DFT results

| Compound | Symmetry | System | Functional | Remark | Result |
|---|---|---|---|---|---|
| CeCu2P2 | No. 164 | - | r2SCAN meta-GGA | - | number of electrons in occupied 5d states per Ce atom 2.5; number of electrons in occupied 4f states per Ce atom 1.0; mean energy of the filled cerium 4f states measured from the valence band edge -0.73 eV; number of electrons in occupied 3d states per Cu atom 9.7; mean energy of the filled copper 3d states measured from the valence band edge -2.96 eV; number of electrons in occupied 3p states per P atom 3.9 |
| C10H10BrO5P | No. 2 | - | r2SCAN+rVV10 | - | effective mass of electrons 8.30 m_0 |
| Sr2(CN2)F2 | No. 164 | at 600 K | r2SCAN meta-GGA | - | wavenumber below which modes carry 50% of the heat in a polycrystal with 100 nm grains 83 1/cm; wavenumber below which modes carry 90% of the heat in a polycrystal with 100 nm grains 171 1/cm |
| Sr2CuTe2F2 | No. 115 | at 300 K | r2SCAN meta-GGA | metallic, and in good metals electrons carry most of the heat; the lattice part leaves out scattering by electrons, so may be too high | intragrain lattice thermal conductivity along a for a grain size of 100 nm 1.9 W/m·K; b-axis κph within one 100 nm crystallite 1.9 W/m·K; lattice thermal conductivity κL of an individual 100 nm crystallite along the c axis 1.3 W/m·K |
| Li2BeSiO4 | Pc | - | r2SCAN meta-GGA | - | r.m.s. amplitude of vibration of silicon parallel to the a axis at 298 K 0.059 angstrom; rms displacement of Si along the b axis at 298 K 0.058 angstrom; Si c-axis RMS displacement at 298 K 0.059 angstrom; r.m.s. amplitude of vibration of oxygen parallel to the a axis at 298 K 0.072 angstrom; rms displacement of O along the b axis at 298 K 0.072 angstrom; O c-axis RMS displacement at 298 K 0.071 angstrom |
| La2CuCoO6 | R-3 | - | r2SCAN+U | - | local magnetic moment on Cu -0.86 μ_B; local magnetic moment on Co 2.79 μ_B |
| LuCdPO | No. 166 | - | DFT (PBEsol) | - | minimum optical phonon frequency ω_min at the Γ point (imaginary modes negative) 73.51 1/cm |
| Y2O3 | R-3c | - | r2SCAN meta-GGA | - | wavenumber of the most intense infrared band 288 1/cm; integrated IR intensity (strongest peak) 1876 km/mol; total integrated IR intensity 4526 km/mol; highest LO frequency of the IR-active modes 624 1/cm |
| MoNi4/diamond(111) Schottky contact | - | - | r2SCAN with HSE06 band edges | this method failed its lab check | Schottky barrier to the conduction band 4.41 eV; Schottky barrier to the valence band 0.89 eV |
| C16H8F3NS3 | P-1 | - | r2SCAN+rVV10 | - | n-type DOS effective mass 3.8 m_0; Nc at room temperature 1.8e+20 per cm³; gap to the next-higher conduction band 0.29 eV; mh 4.4 m_0; hole DOS effective mass 6.7 m_0; valence band effective density of states Nv at room temperature 4.4e+20 per cm³ |
| Tl3As2F9 | No. 164 | - | r2SCAN meta-GGA | - | calculated minimum direct band gap 3.54 eV; calculated band gap in the presence of spin-orbit coupling 2.45 eV |
| CaMg2SbAs | No. 156 | - | r2SCAN with spin–orbit coupling | The undoped crystal's own electrons and holes change the coefficient by 10 μV/K or more up to 10¹⁸ per cm³ at 900 K, and the second set's often at heavier doping and lower temperature too. Those values hang on the gap, and on giving electrons and holes the same relaxation time. r2SCAN usually makes a gap too narrow. HSE06 gives these bands a gap of 1.36 eV | electrical conductivity per relaxation time σ/τ of the undoped material at 600 K 7.9e-05 ×10¹⁸ per Ω m s; electrical conductivity per relaxation time σ/τ of the undoped material at 900 K 0.0071 ×10¹⁸ per Ω m s |
| CaMg2Bi2 | No. 164 | substitutional Li on the Mg site, in the growth that favours it most | r2SCAN+rVV10 with HSE06 band edges | - | formation energy in the 0 charge state with the Fermi level at the valence band maximum 0.29 eV; formation energy in the -1 charge state with the Fermi level at the valence band maximum 0.30 eV |
| Ag3Zn5 | Cmmm | - | r2SCAN meta-GGA | - | formation energy per atom -0.01 eV atom⁻¹ |
| Y4MgAg5 | No. 123 | - | r2SCAN meta-GGA | - | Y 4d PDOS at EF (states/eV/Y atom) 0.90; Ag 4d PDOS at EF (states/eV/Ag atom) 0.057 |
| Na4CdZnSi4O12 | No. 5 | - | r2SCAN meta-GGA | - | hole effective mass along the a axis 4.6 m_0; hole effective mass along [010] 5.0 m_0; out-of-plane hole effective mass (⊥ ab) 22 m_0 |
| alpha-MnC2O4·2H2O | - | - | r2SCAN+U+rVV10 | - | elastic modulus c11 21.2 GPa; elastic modulus c12 9.7 GPa; elastic modulus c13 13.0 GPa; elastic modulus c22 167 GPa; elastic modulus c23 33.5 GPa; elastic modulus c33 100 GPa |
| Zr8Al | No. 139 | - | r2SCAN meta-GGA | - | interstitial electron count per f.u. 0.05 |
| Au2SeS | No. 8 | - | HSE06 with spin–orbit coupling | - | thermoelectric power of the undoped crystal along its least conducting principal axis at room temperature 262 μV K⁻¹; thermoelectric power of the undoped crystal along its least conducting principal axis at 600 K 189 μV K⁻¹; thermoelectric power of the undoped crystal along its least conducting principal axis at 900 K 137 μV K⁻¹ |
| Fe2Pd6Cu | No. 69 | - | r2SCAN with spin–orbit coupling | - | MAE per unit volume 0.050 MJ/m³; total spin magnetisation (μ₀M_spin) 0.80 T |
| Ni2FeS4 | No. 227 | - | r2SCAN meta-GGA | - | Re(ε) at 633 nm 7.3; ε2 at 633 nm 18 |
| Cu5In | No. 12 | +3% biaxial strain in the (001) plane | r2SCAN meta-GGA | - | distance from Cu to its farthest first-shell neighbor 3.056 angstrom; ε⊥ (normal to the (001) plane) -2.596 % |
| Ta2NbRu3 | Pmma | - | r2SCAN meta-GGA | - | bare Drude plasma energy 4.30 eV; smallest principal Drude plasma energy ħω_p 2.65 eV; ħω of the lowest plasmon 15.04 eV; solar absorptance αs (opaque) 41 %; luminous transmittance of a 10 nm thick film 14 %; width of the hyperbolic region 0.00 eV |
| FeIn2S4 | No. 121 | at 600 K | r2SCAN+rVV10 | - | phonon thermal conductivity (κph) 3.5 W/m·K; phonon thermal conductivity of the isotopically pure crystal 3.5 W/m·K; polycrystalline lattice thermal conductivity (100 nm grain size) 2.3 W/m·K; lattice thermal diffusivity (D_lat) 2.1 mm²/s; isochoric heat capacity per unit volume 1.68 MJ/(m³ K); anharmonic linewidth/frequency (heat-capacity-weighted, %) 3.0 |
| YCo4Ga8 | I4/mmm | - | r2SCAN meta-GGA | - | plasma frequency 2.60 eV; rms Fermi velocity ⟨v_F²⟩^(1/2) 2.90 ×10⁵ m/s; ρ0λ product 22.6 ×10⁻¹⁶ Ω m²; ωp,min 2.40 eV; maximum Drude plasma frequency 2.69 eV; ρλ product along the best axis 21.5 ×10⁻¹⁶ Ω m² |
| MgNi2As | No. 63 | - | r2SCAN meta-GGA | - | product of resistivity and electron mean free path along the least favourable axis 18.2 ×10⁻¹⁶ Ω m² |
| 2H-MoTe2 | P63/mmc | - | strained cells' stresses (r2SCAN+D4) | - | AMSET input longitudinal modulus 74 GPa |
| Li3NbO4 | P2/c | Mn on Li's site, site 2f at 0.5 0.87 0.25 | HSE06 hybrid DFT | further charges may be stable | trap level Et − Ev (3+/2+) 1.92 eV; trap depth Ec − Et (3+/2+) 3.56 eV; trap level Et − Ev (2+/+) 2.69 eV; trap depth Ec − Et (2+/+) 2.79 eV |
| MgCdGe2As4 | No. 82 | - | r2SCAN+rVV10 | - | formation energy per atom -0.24 eV atom⁻¹ |
| hexagonal PtSn(10-10) on a 4H SiC(11-20) substrate | - | - | r2SCAN+rVV10 with HSE06 band edges | this method failed a lab check: a barrier's change between two metals on one substrate | Schottky barrier to the conduction band 1.71 eV; Schottky barrier to the valence band 1.43 eV |
| PdCuSn4 | No. 140 | - | r2SCAN meta-GGA | - | interband ε2 at 3 eV 13; interband ε2 at 5 eV 6.3 |
| PdCu2Sn2 | No. 187 | - | DFT (PBEsol) | - | formation energy per atom -0.14 eV atom⁻¹ |